Computed values

crystal	space group	case	theory	remark	result
C₄H₄N₄O₂	P2₁/c	-	r2SCAN+rVV10	-	calculated bandgap energy 2.4 eV
V3Ni	Pm-3n	-	hybrid DFT (HSE06)	-	DOS within ~0.4 eV of E_F 0.830 states/eV per atom
Cr₅GeB₂	I4/mcm	-	DFT (r2SCAN)	-	V_zz(Ge) 3.74 ×10²¹ V/m²; η_Q(Ge) 0.00; magnitude of the Ge quadrupole coupling constant 17.7 MHz; highest ν_NQR(Ge) 2.96 MHz; V_zz(B) 0.50 ×10²¹ V/m²; η_Q(B) 0.48
face-centered cubic Pt	-	dilute P impurity	DFT (r2SCAN)	it replaces Pt	heat of solution with respect to the pure elemental solute 0.35 eV; E_sol at the solubility limit 1.91 eV; volume change of the host lattice -1.6 Å³ per solute atom; maximum binding energy between the solute and a neighbouring vacancy 1.09 eV